Calculated properties

At the DFT-r2SCAN level, HfTiCAs in P63mc, no. 186 shows a shear modulus of elasticity of 104 GPa, an E-modulus of 262 GPa, a Poisson's ratio ν of 0.25, a ρ of 8.91 g/cm³, an incompressibility K of 175 GPa and a universal anisotropic index of 0.56.

At the r2SCAN+rVV10 level, PdV2Se2S4 in C2/m, no. 12 shows a shear modulus of elasticity of 24.4 GPa, an E-modulus of 62.2 GPa, a Poisson's ratio ν of 0.27, a ρ of 4.94 g/cm³, an incompressibility K of 37.3 GPa and a universal anisotropic index of 3.0.